Calculated properties

Crystal & Space group & Theory & Result \\
\hline
MgCu2-type LuAl2 & - & PBEsol & unit-cell volume (Z = 8) 452.7 Å³ \\
C7F5N & Pc & rVV10 & unit-cell volume (Z = 2) 326.5 Å³ \\
Tl2LuF5 & Cmcm & r2SCAN & unit-cell volume 571.8 Å³; number of formula units Z 4 \\
La2InBi5 & Cmmm & r²SCAN+rVV10 & unit-cell volume 483.2 Å³; number of formula units Z 2 \\
MgCu5S3Se3 & P3m1 & PBEsol & unit-cell volume (12 atoms) 230.0 Å³; volume per atom 19.16 Å³ \\
LaYTa2O8 & Cm & SevenNet-0 (machine-learned potential) & unit-cell volume (Z = 2) 390.5 Å³ \\
Sr2RuGa & R3m & HSEsol & unit-cell volume (hexagonal axes) 385.0 Å³; number of atoms in the cell 12 \\
Nb2WCN2 & P3m1 & PET-OMAD-S (machine-learned potential) & unit-cell volume 63.53 Å³; number of atoms in the cell 6 \\